DFT results

HSE06 gives a Cl dopant on an O site in Ge<sub>2</sub>SiO<sub>6</sub> (C2/c, No. 15) (crystallographic site 8f, atomic coordinates (0.25, 0.05, 0.71)) a (+1/-1) charge transition level above the VBM of 3.90 eV and a (+1/-1) charge transition level below the CBM of 2.00 eV.